Calculated properties

r²SCAN run on Ba2SrMg9 in R-3m, no. 166 finished: formation enthalpy = -0.06 eV/atom